Calculated properties

formula & symmetry & theory & remark & B/G & speed of longitudinal sound waves [km s⁻¹] & transverse wave speed cT [km s⁻¹] & vm [km s⁻¹] & Debye characteristic temperature [K] & minimum phonon thermal conductivity [W m-1 K-1] \\
\hline
Sr2TeS & P63/mmc & r²SCAN+rVV10 & - & 1.56 & 4.34 & 2.55 & 2.83 & 265 & 0.52 \\
Ca2MnS3 & Pnma & DFT-r2SCAN & - & 2.01 & 5.58 & 3.05 & 3.40 & 363 & 0.84 \\
YAl3N4 & Cm & DFT-r2SCAN & - & 2.63 & 8.13 & 4.09 & 4.58 & 592 & 1.7 \\
C16H10FNOS & P-1 & r²SCAN+rVV10 & - & 2.63 & 3.48 & 1.75 & 1.96 & 264 & 0.79 \\
NaMg2(SO3)2(OH)·H2O & P-1 & r²SCAN+rVV10 & - & 1.88 & 5.83 & 3.25 & 3.62 & 487 & 1.4 \\
VMo4Si3 & I4/mcm & DFT-r2SCAN & metallic, and in good metals electrons carry most of the heat & 1.87 & 7.43 & 4.15 & 4.62 & 572 & 1.5 \\